Computed values

r²SCAN+rVV10 predicts that triclinic P1 S1 Sc1 Se3 in No. 2 has an energy above hull (E_hull) of 8 meV/atom, a cohesive energy of the solid of 4.07 eV atom⁻¹ and a ρ_calc of 3.89 g cm⁻³.

r²SCAN+rVV10 predicts that orthorhombic Ba3 S5 V1 in No. 62 has an energy above hull (E_hull) of 0.0 meV/atom, a cohesive energy of the solid of 5.04 eV atom⁻¹ and a ρ_calc of 4.20 g cm⁻³.

r²SCAN gives CsSrHgF6 in Imma an energy above hull (E_hull) of 39 meV/atom, a cohesive energy of the solid of 3.57 eV atom⁻¹, a ρ_calc of 5.05 g cm⁻³ and a heat of formation with spin-orbit effects included of -2.665 eV atom⁻¹.

r²SCAN+U+rVV10 gives monoclinic Cd1 F6 W1 in No. 12 an energy above hull (E_hull) of 29 meV/atom and a ρ_calc of 6.14 g cm⁻³.